Calculated properties

At the LDA level, molybdenum monophosphide (space group P$\bar{6}$m2, No. 187) shows a unit cell volume (2 atoms) of 27.94 Å³.